DFT results

ZnAuAgSiSe4 (I-4, No. 82) by GGA-PBEsol → cell volume per atom 23.5 Å3/atom
Zr2Hf3CN4 (I4mm, No. 107) by PET-OMat-S (machine-learned potential) → elastic constant C44 122.6 GPa, ν_VRH 0.244, aggregate compressional wave velocity VP 6.350 km/s, polycrystalline shear wave velocity 3.693 km/s, Debye temperature from elastic constants 532.2 K
ZnAuCa2N (P2_1/m, No. 11) by r²SCAN → G 26.4 GPa, E 69.4 GPa, Poisson coefficient 0.31, density 6.16 g/cm^3, bulk modulus −V(∂P/∂V) 62.0 GPa, universal anisotropy index A^U 0.87
NiGa2Te4 (P1) by r²SCAN+rVV10 → mean Bader atomic volume of nickel 16.2 Å³, mean Bader atomic volume of gallium 18.1 Å³, mean Bader atomic volume of tellurium 37.1 Å³
Pt2SeS (P-4m2), at 300 K by r²SCAN → lattice thermal conductivity (κl) along [100] 51 W/m-K, κL along b 51 W/m-K, lattice thermal conductivity along the c axis 43 W/m-K
Ga2MnV3N2 (P6_3/mmc, No. 194) by r²SCAN → magnetic moment 0.14 μB per atom
Ca2Si5N8 (Cc, No. 9) by r²SCAN → max. polar LO freq. 1135 cm⁻¹
film of SrSn (010) on Sc2O2S (0001) by r²SCAN+rVV10 → shortest film–substrate distance 2.51 Å, interfacial dipole shift -0.88 eV